First-principles data

Compound  Space group  Method  Result
SrCu$_{2}$Se$_{2}$  No. 62  DFT-r2SCAN  shear modulus 27.1 GPa; Young's modulus 71.6 GPa; Poisson ratio 0.32; density 6.06 g/cm³; hydrostatic bulk modulus 66.7 GPa; universal anisotropy index 0.36
LaFeSi  No. 129  DFT-r2SCAN  shear modulus 31 GPa; Young's modulus 79 GPa
SrIrGe$_{3}$  No. 107  DFT-r2SCAN  shear modulus 46.0 GPa; Young's modulus 119 GPa; Poisson ratio 0.29; density 8.16 g/cm³; hydrostatic bulk modulus 94.5 GPa; universal anisotropy index 0.04
C3H5LiO4  P21/c  r2SCAN+rVV10  shear modulus 8.4 GPa; Young's modulus 21.9 GPa; Poisson ratio 0.31; density 1.58 g/cm³; hydrostatic bulk modulus 11.8 GPa; universal anisotropy index 4.4
Sr$_{2}$MgSn$_{2}$  No. 12  DFT-r2SCAN  shear modulus 27.1 GPa; Young's modulus 65.4 GPa; Poisson ratio 0.21; density 4.55 g/cm³; hydrostatic bulk modulus 36.9 GPa; universal anisotropy index 0.32
Sr$_{4}$MnAs$_{4}$  No. 137  r2SCAN+rVV10  shear modulus 24.5 GPa; Young's modulus 62.4 GPa; Poisson ratio 0.28; density 4.50 g/cm³; hydrostatic bulk modulus 46.3 GPa; universal anisotropy index 0.37
C$_{13}$H$_{11}$ClO$_{3}$  No. 4  r2SCAN+rVV10  shear modulus 5.8 GPa; Young's modulus 15.0 GPa; Poisson ratio 0.30; density 1.55 g/cm³; hydrostatic bulk modulus 12.2 GPa; universal anisotropy index 2.6
Ag$_{2}$CoPdF$_{6}$  No. 2  r2SCAN+U  shear modulus 15.7 GPa; Young's modulus 43.0 GPa; Poisson ratio 0.37; density 6.21 g/cm³; hydrostatic bulk modulus 49.6 GPa; universal anisotropy index 2.7